Simulation summary

Calculations on barium disilicate (100) on La₂Pd₂O₅ (111) with r2SCAN+rVV10 with HSE06 band edges yield a valence offset (film less substrate) of -2.34 eV and a conduction offset (film less substrate) of 1.48 eV.

Calculations on Pnnm OsSb2(010) on P63/mmc MoSe2(0001) with r2SCAN+rVV10 with HSE06 band edges yield a valence offset (film less substrate) of -0.198 eV and a conduction offset (film less substrate) of -0.715 eV.

Calculations on hafnium trisulfide (001) on magnesium boron nitride (101̄0) with r2SCAN+rVV10 with HSE06 band edges yield a valence offset (film less substrate) of -1.16 eV and a conduction offset (film less substrate) of -1.80 eV.

With r2SCAN+rVV10 with HSE06 band edges, we obtain for Fm-3m Li2Se(110) on I-42d CuInS2(101) a valence offset (film less substrate) of -0.697 eV and a conduction offset (film less substrate) of 1.79 eV.

With r2SCAN+rVV10 with HSE06 band edges, we obtain for Immm CsS(011) on Pnnm RuP2(001), fit 2 a valence offset (film less substrate) of -0.965 eV and a conduction offset (film less substrate) of 0.693 eV.

With r2SCAN+rVV10 with HSE06 band edges, we obtain for P-3m1 HfS2(0001) on Fm-3m Cs2SnCl6(111) a valence offset (film less substrate) of 0.998 eV and a conduction offset (film less substrate) of -1.07 eV.

With r2SCAN+rVV10 with HSE06 band edges, we obtain for zinc germanium nitride (010) on Y₃TaO₇ (010) a valence offset (film less substrate) of 0.58 eV and a conduction offset (film less substrate) of -1.22 eV.

With r2SCAN+rVV10 with HSE06 band edges, we obtain for copper(I) bromide (110) on AlInP₂ (100) [zincblende (110)], lattice match 3 (remark: this method missed its lab check) a valence offset (film less substrate) of -0.51 eV and a conduction offset (film less substrate) of -0.51 eV.

Calculations on strontium titanate (110) on strontium cyanamide (011̄2), lattice match 2 with r2SCAN+rVV10 with HSE06 band edges yield a valence offset (film less substrate) of -0.855 eV and a conduction offset (film less substrate) of -1.93 eV.

Calculations on indium arsenide (110) on SrGd₂O₄ (001) with r2SCAN+rVV10 with HSE06 band edges (remark: 4f levels left out) yield a valence offset (film less substrate) of 2.32 eV and a conduction offset (film less substrate) of -2.48 eV.

With r2SCAN+rVV10 with HSE06 band edges, we obtain for AlInP₂ (100) [zincblende (110)] on lanthanum copper oxyselenide (102) a valence offset (film less substrate) of -0.25 eV and a conduction offset (film less substrate) of -0.69 eV.

With r2SCAN+rVV10 with HSE06 band edges, we obtain for P-3m1 MgAl2C2(10-11) on F-43m CdTe(100) a valence offset (film less substrate) of 0.333 eV and a conduction offset (film less substrate) of 1.57 eV.